## Cs2PtI4Br2 (space group I4/mmm)
r²SCAN+rVV10 results
shortest Pt–Br distance: 2.50 angstrom
shortest Pt–I distance: 2.69 angstrom
shortest Cs–Br distance: 3.93 angstrom

## Cs2Ba2TeO6 (space group C2/m)
DFT-r2SCAN results
shortest Te–O distance: 1.96 angstrom
shortest Ba–O distance: 2.66 angstrom
shortest Cs–O distance: 2.98 angstrom

## Rb3LiCr2O8 (space group P-3m1)
DFT-r2SCAN results
shortest Cr–O distance: 1.62 angstrom
shortest Li–O distance: 2.28 angstrom
shortest Rb–O distance: 2.78 angstrom

## Ba2HgZnO2Se2 (space group P3m1)
DFT-r2SCAN results
shortest Zn–O distance: 1.88 angstrom
shortest Hg–O distance: 2.18 angstrom
shortest Ba–O distance: 2.55 angstrom
shortest Zn–Se distance: 2.60 angstrom
shortest Hg–Se distance: 2.69 angstrom

## Cs3Pu3SbSe8 (space group R-3m)
r²SCAN+rVV10 results
shortest Sb–Se distance: 2.88 angstrom
shortest Pu–Se distance: 2.89 angstrom
shortest Cs–Se distance: 3.58 angstrom

## CuScGeTe3 (space group Cmcm)
r²SCAN+rVV10 results
shortest Cu–Te distance: 2.61 angstrom
shortest Cu–Ge distance: 2.80 angstrom
shortest Sc–Te distance: 2.92 angstrom

## MgFeNi2C (space group P4/mmm)
DFT-r2SCAN results
shortest Fe–C distance: 1.90 angstrom
shortest Ni–C distance: 1.91 angstrom
shortest Mg–Ni distance: 2.69 angstrom

## La3Pt4Sb4 (space group Immm)
DFT-r2SCAN results
shortest Pt–Sb distance: 2.56 angstrom
shortest La–Pt distance: 3.25 angstrom

## Na2Hg(CO3)2 (space group R-3)
DFT-r2SCAN results
shortest C–O distance: 1.29 angstrom
shortest Na–O distance: 2.30 angstrom
shortest Hg–O distance: 2.37 angstrom

## CaMoB3 (space group P2_1/m)
DFT-r2SCAN results
shortest B–B distance: 1.73 angstrom
shortest Mo–B distance: 2.30 angstrom
shortest Ca–B distance: 2.63 angstrom

## LaCuAgSi2 (space group I-4m2)
DFT-r2SCAN results
shortest Si–Si distance: 2.38 angstrom
shortest Ag–Si distance: 2.53 angstrom
shortest Cu–Si distance: 2.53 angstrom
shortest La–Si distance: 3.22 angstrom

## AgCuMgF6 (space group P-31c)
DFT-r2SCAN results
shortest Cu–F distance: 1.92 angstrom
shortest Mg–F distance: 1.99 angstrom
shortest Ag–F distance: 2.35 angstrom

## TlCaScBr6 (space group P-31c)
r²SCAN+rVV10 results
shortest Sc–Br distance: 2.66 angstrom
shortest Ca–Br distance: 2.87 angstrom
shortest Tl–Br distance: 3.25 angstrom

## KNp(AsO4)2 (space group C2/m)
r²SCAN+U results
shortest As–O distance: 1.62 angstrom
shortest Np–O distance: 2.06 angstrom
shortest K–O distance: 2.81 angstrom

## Li2CuO2F (space group C2/m)
DFT-r2SCAN results
shortest Cu–O distance: 1.83 angstrom
shortest Li–F distance: 1.89 angstrom
shortest Li–O distance: 2.03 angstrom

## Ba4SiP4 (space group P4_2/nmc)
r²SCAN+rVV10 results
shortest Si–P distance: 2.31 angstrom
shortest Ba–P distance: 3.25 angstrom

## BaCaPb (space group Pnma)
DFT-r2SCAN results
shortest Ca–Pb distance: 3.28 angstrom
shortest Ba–Pb distance: 3.62 angstrom

## K2CePu2S6 (space group C2/m)
r²SCAN+rVV10 results
shortest Pu–S distance: 2.75 angstrom
shortest Ce–S distance: 2.78 angstrom
shortest K–S distance: 3.20 angstrom

## Cs4Y3PaS8 (space group R-3m)
r²SCAN+rVV10 results
shortest Pa–S distance: 2.77 angstrom
shortest Y–S distance: 2.77 angstrom
shortest Cs–S distance: 3.45 angstrom

## Sr2Ir2Si (space group C2/c)
DFT-r2SCAN results
shortest Ir–Si distance: 2.43 angstrom
shortest Sr–Ir distance: 3.09 angstrom

## La2IrPtZn4 (space group Amm2)
DFT-r2SCAN results
shortest Ir–Zn distance: 2.62 angstrom
shortest Pt–Zn distance: 2.65 angstrom
shortest La–Ir distance: 2.79 angstrom
shortest La–Pt distance: 2.84 angstrom

## Eu3Co2In15 (space group P4/mbm)
DFT-r2SCAN results
shortest Co–In distance: 2.52 angstrom
shortest In–In distance: 3.07 angstrom
shortest Eu–In distance: 3.27 angstrom

## TaV6Mo5 (space group Cmmm)
DFT-r2SCAN results
shortest V–Mo distance: 2.61 angstrom
shortest Ta–V distance: 2.69 angstrom

## Hf2ZrRh3 (space group P-3m1)
DFT-r2SCAN results
shortest Hf–Rh distance: 2.71 angstrom
shortest Zr–Rh distance: 2.90 angstrom